Task: estimate the r²SCAN result for Li2 Mg2 S6 U1 (C2/m).
Answer: m$_e$* (DOS) 33 mₑ, N$_C$ (300 K) 4.8e+21 per cm³, energy difference between the first and second conduction bands 0.25 eV, hole effective mass m$_h$* 1.1 mₑ, m$_{dh}$* 1.5 mₑ and effective density of states for holes at T = 300 K 4.8e+19 per cm³

Task: estimate the r²SCAN result for As1 Os2 P3 (Pm).
Answer: m$_e$* (DOS) 1.4 mₑ, N$_C$ (300 K) 4.2e+19 per cm³, energy difference between the first and second conduction bands 0.34 eV, hole effective mass m$_h$* 1.1 mₑ, m$_{dh}$* 2.2 mₑ and effective density of states for holes at T = 300 K 8.1e+19 per cm³

Task: estimate the r2SCAN+rVV10 result for Ca2 Cl9 Cs3 Mg1 (P$\bar{3}$m1).
Answer: m$_e$* (DOS) 1.2 mₑ, N$_C$ (300 K) 3.1e+19 per cm³, energy difference between the first and second conduction bands 0.01 eV, hole effective mass m$_h$* 2.3 mₑ, m$_{dh}$* 8.4 mₑ and effective density of states for holes at T = 300 K 6.1e+20 per cm³

Q: What does r2SCAN+U+rVV10 give for Co1 F1 H1 O1 (R3m)?
A: The m$_e$* (DOS) is 0.73 mₑ, the N$_C$ (300 K) is 1.6e+19 per cm³, the energy of the next same-spin conduction band above the lowest conduction band is 0.56 eV, the hole effective mass m$_h$* is 5.1 mₑ, the m$_{dh}$* is 14 mₑ and the effective density of states for holes at T = 300 K is 1.4e+21 per cm³.

Task: estimate the r2SCAN+rVV10 result for Bi1 K3 Tb2 Te6 (C2/m).
Answer: m$_e$* (DOS) 1.7 mₑ, N$_C$ (300 K) 5.5e+19 per cm³, energy difference between the first and second conduction bands 0.10 eV, hole effective mass m$_h$* 1.8 mₑ, m$_{dh}$* 3.5 mₑ and effective density of states for holes at T = 300 K 1.6e+20 per cm³

Task: estimate the r²SCAN result for Al1 Cu2 Ga1 S4 (I$\bar{4}$2m).
Answer: m$_e$* (DOS) 0.25 mₑ, N$_C$ (300 K) 3.1e+18 per cm³, energy difference between the first and second conduction bands 0.92 eV, hole effective mass m$_h$* 0.98 mₑ, m$_{dh}$* 1.9 mₑ and effective density of states for holes at T = 300 K 6.4e+19 per cm³

Task: estimate the r²SCAN result for NaTlCO3 (C2/m).
Answer: m$_e$* (DOS) 0.65 mₑ, N$_C$ (300 K) 1.3e+19 per cm³, energy difference between the first and second conduction bands 1.34 eV, hole effective mass m$_h$* 1.2 mₑ, m$_{dh}$* 4.9 mₑ and effective density of states for holes at T = 300 K 2.7e+20 per cm³

Q: What does r²SCAN give for Er3 In1 K4 O8 (R$\bar{3}$m)?
A: The m$_e$* (DOS) is 0.40 mₑ, the N$_C$ (300 K) is 6.3e+18 per cm³ and the energy difference between the first and second conduction bands is 1.18 eV.